{"formula": "Sr2Sn3Bi3", "sg": "P-62m", "xc": "r2SCAN+rVV10", "Vzz at the Sr nucleus [×10²¹ V/m²]": 0.21, "asymmetry parameter of the electric field gradient at Sr": 0.00, "abs(CQ) for Sr [MHz]": 1.52, "highest nuclear quadrupole resonance frequency of strontium [MHz]": 0.254, "Vzz at the Sn nucleus [×10²¹ V/m²]": -10.3, "asymmetry parameter of the electric field gradient at Sn": 0.34}
{"formula": "monoclinic Rb3BiNp2Te6", "sg": "C2/m", "xc": "r2SCAN+rVV10", "Vzz at the Bi nucleus [×10²¹ V/m²]": -9.44, "asymmetry parameter of the electric field gradient at Bi": 0.35, "abs(CQ) for Bi [MHz]": 96.4, "highest nuclear quadrupole resonance frequency of bismuth [MHz]": 15.9}
{"formula": "monoclinic Cu3POSe3", "sg": "Cm", "xc": "DFT-r2SCAN", "Vzz at the P nucleus [×10²¹ V/m²]": -2.34, "asymmetry parameter of the electric field gradient at P": 0.16, "Vzz at the O nucleus [×10²¹ V/m²]": 9.05, "asymmetry parameter of the electric field gradient at O": 0.46, "abs(CQ) for O [MHz]": 5.60, "highest nuclear quadrupole resonance frequency of oxygen [MHz]": 1.62}
{"formula": "monoclinic K2MnBr6", "sg": "P21/c", "xc": "r2SCAN+U+rVV10", "Vzz at the K nucleus [×10²¹ V/m²]": 0.78, "asymmetry parameter of the electric field gradient at K": 0.20, "abs(CQ) for K [MHz]": 1.14, "highest nuclear quadrupole resonance frequency of potassium [MHz]": 0.572, "Vzz at the Mn nucleus [×10²¹ V/m²]": 0.23, "asymmetry parameter of the electric field gradient at Mn": 0.10}
{"formula": "Ba3Pd7B2", "sg": "R-3m", "xc": "DFT-r2SCAN", "Vzz at the B nucleus [×10²¹ V/m²]": -0.39, "asymmetry parameter of the electric field gradient at B": 0.00, "abs(CQ) for B [MHz]": 0.383, "highest nuclear quadrupole resonance frequency of boron [MHz]": 0.191}
{"formula": "orthorhombic La4AsP3", "sg": "Cmmm", "xc": "r2SCAN+rVV10", "Vzz at the As nucleus [×10²¹ V/m²]": 0.12, "asymmetry parameter of the electric field gradient at As": 0.12, "abs(CQ) for As [MHz]": 0.879, "highest nuclear quadrupole resonance frequency of arsenic [MHz]": 0.440}
{"formula": "tetragonal LaYCu4Sn4", "sg": "P4mm", "xc": "DFT-r2SCAN", "Vzz at the La nucleus [×10²¹ V/m²]": 5.44, "asymmetry parameter of the electric field gradient at La": 0.00, "abs(CQ) for La [MHz]": 27.1, "highest nuclear quadrupole resonance frequency of lanthanum [MHz]": 5.81, "Vzz at the Y nucleus [×10²¹ V/m²]": 1.79, "asymmetry parameter of the electric field gradient at Y": 0.00}
{"formula": "cubic MgZr3N", "sg": "Pm-3m", "xc": "DFT-r2SCAN", "Vzz at the Mg nucleus [×10²¹ V/m²]": 0.00, "Vzz at the Zr nucleus [×10²¹ V/m²]": -14.4, "asymmetry parameter of the electric field gradient at Zr": 0.00, "abs(CQ) for Zr [MHz]": 61.3, "highest nuclear quadrupole resonance frequency of zirconium [MHz]": 18.4, "Vzz at the N nucleus [×10²¹ V/m²]": 0.00}
{"formula": "orthorhombic Cs2CoAuI6", "sg": "Fmmm", "xc": "r2SCAN+U+rVV10", "Vzz at the Cs nucleus [×10²¹ V/m²]": 0.22, "abs(CQ) for Cs [MHz]": 0.018, "highest nuclear quadrupole resonance frequency of cesium [MHz]": 0.004, "Vzz at the Co nucleus [×10²¹ V/m²]": -6.09, "asymmetry parameter of the electric field gradient at Co": 0.55}
{"formula": "cubic PuSn3", "sg": "Pm-3m", "xc": "DFT-r2SCAN", "Vzz at the Sn nucleus [×10²¹ V/m²]": 18.1, "asymmetry parameter of the electric field gradient at Sn": 0.06}
{"formula": "tetragonal FrAmSe4", "sg": "P4/nbm", "xc": "r2SCAN+rVV10", "Vzz at the Fr nucleus [×10²¹ V/m²]": -28.3, "asymmetry parameter of the electric field gradient at Fr": 0.00, "Vzz at the Se nucleus [×10²¹ V/m²]": 51.5, "asymmetry parameter of the electric field gradient at Se": 0.28}
{"formula": "tetragonal K3NiH5", "sg": "P4/mbm", "xc": "DFT-r2SCAN", "Vzz at the Ni nucleus [×10²¹ V/m²]": 0.76, "asymmetry parameter of the electric field gradient at Ni": 0.75, "abs(CQ) for Ni [MHz]": 2.96, "highest nuclear quadrupole resonance frequency of nickel [MHz]": 1.62}